Calculations on Sc3Co2Ga (P4/mmm) with HSE03 (remark: other calculations of this phase find no net moment) yield a magnetic moment per formula unit of 1.43 μB.

Calculations on Co5Pd3 (R3m) with GGA-PBEsol (remark: another spin order may be lower) yield a magnetic moment per formula unit of 9.75 μB.

With r2SCAN meta-GGA, we obtain for orthorhombic SrVMnB6 (Imm2) a total magnetic moment of 0.00 μB/formula unit.

Calculations on orthorhombic Rh7Ni2Zn3C3 (Pmma) with GGA-PBE (remark: another spin order may be lower) yield a total spin moment of 1.54 μB per formula unit.

With r2SCAN+U, we obtain for SrCoTeO6 (C2) a magnetic moment of 0.00 μB/formula unit.

With r2SCAN meta-GGA, we obtain for monoclinic NaCuS2 (C2/m) a net magnetic moment per formula unit of 0.00 μB.

With r2SCAN+rVV10, we obtain for orthorhombic OsSbS (Pbca) a total magnetic moment of 0.00 μB/formula unit.

With r2SCAN meta-GGA, we obtain for tetragonal PdGeO4 (I4_1md) a magnetic moment of 0.00 μB per formula unit.

Calculations on SrSc2O4 (Fd-3m) with GGA-PBEsol yield a total spin moment per formula unit of 0.00 μB.

With r2SCAN meta-GGA, we obtain for orthorhombic palladium disulfide (Pbca) a total magnetic moment of 0.00 μB/formula unit.

With r2SCAN meta-GGA, we obtain for trigonal LiTiTe2 (P-3m1) a net magnetic moment per formula unit of 1.0 μB.

With r2SCAN+rVV10, we obtain for monoclinic Ti2O3(SO4) (C2/m) a total spin moment per formula unit of 0.00 μB.

With r2SCAN+rVV10, we obtain for LiZr2(PO4)3 (P21/c) a net magnetic moment of 0.00 μB/formula unit.

With HSE06+D3, we obtain for tetragonal BaAg2O2 (I4_1/amd) a net magnetic moment of 0.00 μB/formula unit.

With r2SCAN meta-GGA, we obtain for hexagonal RaSnWO6 (P6_3/mmc) a magnetic moment per formula unit of 0.00 μB.

With r2SCAN meta-GGA, we obtain for monoclinic K2Zn2O3 (P2_1/c) a net magnetic moment per formula unit of 0.00 μB.

With r2SCAN meta-GGA, we obtain for tetragonal ScPtC (P4_2/mmc) a total magnetic moment of 0.00 μB/formula unit.

With r2SCAN meta-GGA, we obtain for trigonal Rb3Ag2ZnF9 (P-3m1) a net moment of 0.00 μB/formula unit.

With r2SCAN meta-GGA, we obtain for triclinic RbHSeO3 (P-1) a magnetic moment of 0.00 μB/formula unit.

Calculations on trigonal MnPd2O6 (P-31m) with LDA+U yield a magnetic moment per formula unit of 3.00 μB.

Calculations on orthorhombic NbCrCo (Amm2) with r2SCAN meta-GGA yield a magnetic moment per formula unit of 1.84 μB.

With r2SCAN+rVV10, we obtain for m = 4 monophosphate tungsten bronze W2O4(PO4) a total magnetic moment of 0.00 μB per formula unit.

With GGA-PBE, we obtain for monoclinic Bi2TeO6 (P2_1/c) a total magnetic moment per formula unit of 0.00 μB.

With r2SCAN meta-GGA, we obtain for trigonal Cs2V2Sb2O7 (P-3m1) a magnetic moment of 0.00 μB per formula unit.